{"formula": "wakefieldite (YVO4)", "case": "temperature: 600", "xc": "Boltzmann equation in the hybrid HSE06", "average lattice thermal conductivity at 600 K from the Boltzmann transport equation (HSE06) [W m-1 K-1]": 4.55, "smallest principal value of the HSE06 BTE lattice thermal conductivity tensor at 600 K [W m-1 K-1]": 3.92, "max/min LTC anisotropy at 600 K (DFT-HSE06 + BTE)": 1.48, "phonon ⟨Γ/ω⟩ at 600 K (HSE06, BTE) [%]": 3.99, "relative coherence contribution to the lattice thermal conductivity at 600 K (BTE, HSE06) [%]": 13.50}